DFT results

We ran AFQMC on the volume (with the RPA's size correction) on elpasolite GaKRb2F6 [Fm-3m, #225] and found that its B0 (AFQMC) is 46.6 GPa, its volume from auxiliary-field quantum Monte Carlo is 16.85 Å³ per atom and its ΔV/V (AFQMC − DFT) is -0.8 %. We ran DFT-r2SCAN on orthorhombic Al4Sc3 [Immm, #71] and found that its number of electrons in occupied 3d states per Sc atom is 1.9, its normalized first moment of the occupied Sc 3d projected density of states about EF is -1.45 eV, its number of electrons in occupied 3p states per Al atom is 2.4 and its normalized first moment of the occupied Al 3p projected density of states about EF is -2.85 eV.